{"compound": "InAl4P3As2", "space_group": "I-4m2, No. 119", "method": "GFN1-xTB (tight binding)", "Voigt–Reuss–Hill shear modulus [GPa]": 18.97, "polycrystalline Young's modulus (Hill) [GPa]": 51.96, "elastic stiffness c11 [GPa]": 111.6, "elastic stiffness c12 [GPa]": 33.33, "elastic stiffness c13 [GPa]": 54.08, "elastic stiffness c33 [GPa]": 92.68}
{"compound": "FePd6Zn2", "space_group": "P4_2/mnm, No. 136", "method": "r²SCAN", "DOS at E_F [per eV per atom]": 0.37}
{"compound": "Ni3AuSb8", "space_group": "R-3, No. 148", "method": "BEEF-vdW", "electronic DOS in a window of about ±0.4 eV centered on the Fermi energy [states/eV per atom]": 0.424}
{"compound": "La5Mo4O16", "space_group": "P1, No. 1", "method": "r²SCAN+U", "stiffness coefficient c45 [GPa]": 12.3, "stiffness coefficient c46 [GPa]": 2.5, "stiffness coefficient c56 [GPa]": 6.2}
{"compound": "Y2PdSn", "space_group": "P2_1/m, No. 11", "method": "the RPA on the bulk modulus (on r²SCAN's orbitals)", "bulk modulus in the random-phase approximation [GPa]": 82.5}
{"compound": "NiCuTe", "space_group": "F-43m", "system": "at 5 GPa", "method": "r²SCAN", "min. optical phonon freq. at Γ (imag. as negative) [cm⁻¹]": 133.1}
{"compound": "ZrCu5Al7", "space_group": "Imm2, No. 44", "method": "r²SCAN", "Im ε_inter at ħω = 0.5 eV": 82, "Im ε_inter at ħω = 0.75 eV": 51, "Im ε_inter at ħω = 1 eV": 37, "Im ε_inter at ħω = 1.25 eV": 30, "Im ε_inter at ħω = 1.5 eV": 28, "Im ε_inter at ħω = 2 eV": 29}
{"compound": "RuIrO4", "space_group": "I4_1md, No. 109", "method": "r²SCAN", "ΔH_f [eV per atom]": -1.1}
{"compound": "Ge(110)/GaP(110) stack", "method": "r²SCAN+rVV10 with HSE06 band edges", "valence band offset of Ge with respect to GaP [eV]": 1.23, "measured": "the interface of Ge with GaP: valence band offset = 0.8 eV (in size, photoemission)"}
{"compound": "Mg3Hf2ZrO9", "space_group": "Cmmm, No. 65", "method": "HISS+SOC", "theoretical direct band gap [eV]": 3.306}
{"compound": "Pna21 BiInO3(100) on P-3m1 CaMg2N2(10-11)", "method": "r²SCAN+rVV10", "work of separation (WoS) [J m-2]": 1.61, "minimum distance across the interface d_min [Å]": 1.94, "interfacial dipole [eV]": 2.06}
{"compound": "Hg2Zn3Se4Te", "space_group": "R3m", "system": "+0.5% biaxial strain in the (0001) plane", "method": "SevenNet-l3i5+D3(BJ) (machine-learned potential)", "remark": "without LO-TO splitting", "highest-frequency Γ mode without LO–TO splitting [cm⁻¹]": 214}
{"compound": "Zr2CoCuSn2", "space_group": "P3m1, No. 156", "method": "HSE", "magnitude of the largest Co magnetic moment within atomic spheres [μ_B]": 1.68}
{"compound": "TaVPt2", "space_group": "P4/mmm, No. 123", "method": "r²SCAN", "zz component of the V electric-field-gradient tensor in its principal axis system [×10²¹ V/m²]": 1.12, "asymmetry parameter of the electric field gradient at V": 0.00, "abs(C_Q) for V [MHz]": 1.41, "V NQR frequency ν_NQR (highest line) [MHz]": 0.301}
{"compound": "V(BF4)2", "space_group": "C2/c, No. 15", "method": "r²SCAN+U", "electron effective mass at 3° from the a axis [m₀]": 4.8, "electron mass parallel to the b-axis [m₀]": 8.2, "electron effective mass at 3° from the normal to the ab plane [m₀]": 41}
{"compound": "FeRh2Pt", "space_group": "P4/mmm, No. 123", "method": "r²SCAN", "magnetisation μ_0M [T]": 0.90, "electron spin polarisation at ε_F [%]": 13}
{"compound": "W2Cu5Pt7Ni2", "space_group": "I-42m", "method": "EAM (force field)", "remark": "doubtful: it relaxed to a cell whose proportions differ from the given one's by over 8%", "transverse sound velocity v_t of the polycrystalline aggregate [km/s]": 1.645, "Debye temperature Θ_D from the average sound velocity [K]": 232.7}
{"compound": "TaMnIr2", "space_group": "I4/mmm", "method": "r²SCAN", "plasma frequency [eV]": 2.33, "rms Fermi velocity ⟨v_F²⟩^(1/2) [×10⁵ m/s]": 3.54, "ρ_0λ product [×10⁻¹⁶ Ω m²]": 36.4, "lowest free-carrier plasma energy [eV]": 1.93, "Drude plasma energy (maximum over directions) [eV]": 2.96, "product of bulk resistivity and mean free path (ρ_0λ) along the optimal axis [×10⁻¹⁶ Ω m²]": 22.4}
{"compound": "NaGaCr2O8", "space_group": "C2/m", "system": "at 300 K", "method": "r²SCAN", "a-axis κ_ph within one 100 nm crystallite [W/m·K]": 1.6, "single-grain lattice thermal conductivity κ_l (b axis, 100 nm grain) [W/m·K]": 3.5, "c-axis κ_ph within one 100 nm crystallite [W/m·K]": 1.3}
{"compound": "BaLa2Ru", "space_group": "Pmmn", "method": "r²SCAN", "avg. Bader charge (Ba) [e]": 0.41, "avg. Bader charge (La) [e]": 0.72, "avg. Bader charge (Ru) [e]": -1.85}
{"compound": "Sn2OF5", "space_group": "C2/m, No. 12", "method": "r²SCAN", "E_hull [meV atom⁻¹]": 0.0, "crystal binding energy relative to isolated atoms [eV per atom]": 4.21, "density ρ [g/cm³]": 5.05, "formation energy with SOC [eV per atom]": -2.481}
{"compound": "C15H15F3O", "space_group": "P21", "method": "r²SCAN+rVV10", "avg. Bader charge (O) [e]": -1.13, "avg. Bader charge (F) [e]": -0.68}
{"compound": "Zr8C3N5", "space_group": "Cm", "system": "neutral N vacancy (site 4 of 5), 48-atom cell", "method": "r²SCAN", "remark": "doubtful", "electronic DOS in a window of about ±0.4 eV centered on the Fermi energy [states/eV per atom]": 0.252}
{"compound": "Fd-3m TiW(111) [bcc (111)] on P63/mmc BN(0001)", "method": "r²SCAN+rVV10", "minimum distance across the interface d_min [Å]": 2.52, "interfacial dipole [eV]": 1.01}